Calculated properties

Q: What does r2SCAN+rVV10 give for Pd7Se4 in P21212?
A: The unit-cell volume is 380.2 Å³ and the number of atoms in the cell is 22.

Q: What does DFT-PBEsol give for Ga2HgLi2As in P3m1?
A: The unit-cell volume is 112.5 Å³ and the number of formula units Z is 1.

Q: What does HSEsol give for LaCuAuGe2 in F222?
A: The unit-cell volume (20 atoms) is 379.2 Å³.

Q: What does DFT-PBEsol give for Mo2W4Nb5Ta in I4mm?
A: The unit-cell volume (Z = 2) is 393.2 Å³.

Q: What does rVV10 give for TiVMo2S8 in P-1?
A: The unit-cell volume is 220.9 Å³ and the number of formula units Z is 1.

Task: estimate the MACE-MPA-0 (machine-learned potential) result for Ga2InBN4 in R3m.
Answer: unit-cell volume (hexagonal axes, Z = 3) 265.8 Å³ and volume per atom 11.07 Å³

Task: estimate the DFT (LDA) result for OsRb2O2F4 in C2/m.
Answer: unit-cell volume 267.3 Å³ and number of formula units Z 2

Task: estimate the r2SCAN+D3(BJ)+SOC result for BiSb3S2Se4 in Pm.
Answer: unit-cell volume (Z = 1) 271.2 Å³ and volume per atom 27.12 Å³

Task: estimate the r2SCAN+D3(BJ) result for Mo3S4SeTe in Cm.
Answer: unit-cell volume (18 atoms) 354.1 Å³

Task: estimate the r2SCAN0 result for Mg4Se3O in P-43m.
Answer: unit-cell volume (Z = 1) 170.5 Å³

Task: estimate the rev-vdW-DF2 result for MoS2 in P-6m2.
Answer: unit-cell volume (9 atoms) 165.8 Å³

Task: estimate the DFT-PBEsol result for Mo2TaTi in F-43m.
Answer: unit-cell volume 253.5 Å³ and number of formula units Z 4

Task: estimate the PET-OMat-S (machine-learned potential) result for Bi7In8P in Imm2.
Answer: unit-cell volume 1300 Å³ and number of atoms in the cell 32

Q: What does r2SCAN+rVV10 give for PaIn2TlCl8 in P2/m?
A: The unit-cell volume is 389.2 Å³, the number of formula units Z is 1 and the volume per atom is 32.43 Å³.

Q: What does SevenNet-0 (machine-learned potential) give for Ti10FeCo in I4/mmm?
A: The unit-cell volume (Z = 2) is 381.1 Å³.

Task: estimate the PET-OMat-S (machine-learned potential) result for Al6C3TeS2 in C2.
Answer: unit-cell volume (24 atoms) 399.3 Å³